At the PBEsol level, Nb2CAs MAX phase (remark: without LO-TO splitting) shows a top optical phonon of 628 cm⁻¹.

At the PBEsol level, diamond cubic Si (space group Fd-3m) shows a Poisson's ratio (Hill average) of 0.231, a Vickers hardness (empirical estimate) of 9.304 GPa, a longitudinal speed of sound in a polycrystal of 8.696 km/s, a transverse speed of sound in a polycrystal of 5.145 km/s and an elastic Debye temperature of 624.7 K. In the lab, Si (Fd-3m) shows a Poisson's ratio of 0.279, a Knoop hardness of 1150 kgf/mm², or 11.28 GPa (cubic, 298 K), a longitudinal speed of sound of 9.101 km/s, a transverse speed of sound of 5.3 km/s (cubic) and a Debye temperature of 640 K (diamond, 300 K).

At the PBEsol with the coupling to phonons level, Ti3Cd2 (space group I4/mmm) shows a Sommerfeld coefficient γ of 11.87 mJ/(mol K²).

At the r2SCAN+rVV10 level, Na2MgP (space group P4/nmm) shows a net moment of 0.00 μB per atom.